First-principles data

| Compound | Space group | Theory | Result |
|---|---|---|---|
| C26H20MnN10O4S2 | P-1, #2 | r2SCAN+rVV10 | unit cell volume (63 atoms) 665.9 Å³ |
| LiBiNb2O6 | P4/mmm | r2SCAN | unit cell volume 128.5 Å³; number of atoms in the cell 10; volume per atom 12.85 Å³ |
| V3HfP2 | I4mm, #107 | LDA | unit cell volume 160.8 Å³; number of formula units Z 2 |
| W4InScCu2O16 | C2, #5 | PBEsol | unit cell volume 545.0 Å³; number of formula units Z 2 |
| FeTeSe | Pmn2_1, #31 | PBE | unit cell volume (6 atoms) 116.8 Å³; volume per atom 19.47 Å³ |
| SnCSi2O8 | Cmmm, #65 | PBE | unit cell volume 223.5 Å³; number of formula units Z 2 |
| C18H10Cl2N2O4 | P2_1/c, #14 | rVV10 | unit cell volume 728.2 Å³; number of atoms in the cell 72 |
| V2O3 | C2/m | r2SCAN | unit cell volume 190.1 Å³; number of formula units Z 4 |
| SnPb4S3Se2 | I4mm, #107 | LDA | unit cell volume 504.0 Å³; number of atoms in the cell 20; volume per atom 25.20 Å³ |
| NbHf3O8 | Cmmm, #65 | r2SCAN | unit cell volume 253.2 Å³; number of formula units Z 2; volume per atom 10.55 Å³ |
| Al3BC | P6_3/mmc, #194 | r2SCAN | unit cell volume (Z = 2) 120.4 Å³ |
| Ga3AlNBi3 | Pmm2, #25 | HSE06 | unit cell volume 201.2 Å³; number of formula units Z 1 |